First-principles data

formula & space group & system & functional & result \\
\hline
rock-salt ScN & Fm-3m & Mo substituting for Sc, 1 in 16 & PBEsol+DMFT & largest lasting moment of a d shell in the paramagnet 1.254 μB; largest instantaneous moment of a d shell 2.028 μB \\
TiCoAl & P6₃/mmc, hexagonal & - & r2SCAN meta-GGA & mean Bader charge (Ti) 1.19 e; mean Bader charge (Co) -1.55 e; mean Bader charge (Al) 0.36 e \\
MnFeSe₄ & P2/m, monoclinic & - & r2SCAN+rVV10 & log moment slope with log volume 0.47; hydrostatic bulk modulus 33.4 GPa \\
rhombohedral Al₄C₃ & - & face: (1 1 0) & a search for surface states (r2SCAN) & computed part of the gap that surface states fill 0.45 eV; computed reach of filled surface states into the gap 0.00 eV; computed reach of empty surface states into the gap 0.45 eV \\
InAlWO₆ & P3̄1c, trigonal & at 300 K & r2SCAN meta-GGA & lattice thermal conductivity (a) 8.9 W/(m K); lattice thermal conductivity (b) 8.9 W/(m K); lattice thermal conductivity (c) 8.0 W/(m K) \\
BaSrBiSbO₆ & R3, rhombohedral & - & r2SCAN with spin–orbit coupling & valence spin splitting 0.00 meV; conduction spin splitting 5 meV; conduction spin splitting coefficient α 0.24 eV Å \\
As2S2Se & R3m & +0.5% biaxial strain in the (0001) plane & rev-vdW-DF2 & mean electron mass 0.19 electron masses \\
MnCu4Sn & F-43m & (111) surface, ending in Sn over Cu & r2SCAN meta-GGA & work function 4.72 eV \\